We ran DFT-r2SCAN on ScNiSi on β-Ga2O3(100) and found that its specific interfacial energy is -2.06 J/m^2.
We ran DFT-r2SCAN on PtSi on GaAs(001) and found that its specific interfacial energy is 0.71 J/m^2.
We ran DFT-r2SCAN on Ru2B3 on c-BN(001) and found that its specific interfacial energy is 3.92 J/m^2.
When PdH on ZnO(000-1) is calculated with DFT-r2SCAN, the specific interfacial energy is 0.56 J/m^2.
When Y on H-terminated diamond(111) is calculated with DFT-r2SCAN, the specific interfacial energy is 0.01 J/m^2.
We ran DFT-r2SCAN on LaRh3 on AlAs(001) and found that its specific interfacial energy is -0.28 J/m^2.
When Lu on InAs(110) is calculated with DFT-r2SCAN, the specific interfacial energy is -3.87 J/m^2.
We ran DFT-r2SCAN on ZrSi on GaSb(001) and found that its specific interfacial energy is 0.97 J/m^2.
When TiCr2 on AlGaN2(000-1) is calculated with DFT-r2SCAN, the specific interfacial energy is 0.03 J/m^2.
We ran DFT-r2SCAN on Tb on AlP(001) and found that its specific interfacial energy is -1.91 J/m^2.
We ran DFT-r2SCAN on VSi2 on Si(110), with segregated In and found that its specific interfacial energy is 1.68 J/m^2.
We ran DFT-r2SCAN on ZrOs2 on Si(110) and found that its specific interfacial energy is 0.13 J/m^2.
We ran DFT-r2SCAN on Ta on O-terminated diamond(111) and found that its specific interfacial energy is -5.91 J/m^2.
We ran DFT-r2SCAN on PtBi2 on 6H-SiC(000-1) and found that its specific interfacial energy is 1.39 J/m^2.
We ran DFT-r2SCAN on Ru on diamond(111) and found that its specific interfacial energy is 4.05 J/m^2.
We ran DFT-r2SCAN on Zr2Co on 6H-SiC(0001) and found that its specific interfacial energy is 0.34 J/m^2.
We ran DFT-r2SCAN on OsB2 on GaP(001) and found that its specific interfacial energy is 1.77 J/m^2.
When Rh on GaN(0001) is calculated with DFT-r2SCAN, the specific interfacial energy is 0.94 J/m^2.
We ran DFT-r2SCAN on Zr6FeAl2 on SiGe(110) and found that its specific interfacial energy is -0.51 J/m^2.
When ScRu on ZnO(000-1) is calculated with DFT-r2SCAN, the specific interfacial energy is -2.83 J/m^2.
When Pt on AlAs(001) is calculated with DFT-r2SCAN, the specific interfacial energy is -1.58 J/m^2.
When Lu on Si(001) is calculated with DFT-r2SCAN, the specific interfacial energy is -2.14 J/m^2.
We ran DFT-r2SCAN on Ta2Co on GaSb(001) and found that its specific interfacial energy is 0.47 J/m^2.
When V3Ir on 3C-SiC(001) is calculated with DFT-r2SCAN, the specific interfacial energy is 2.19 J/m^2.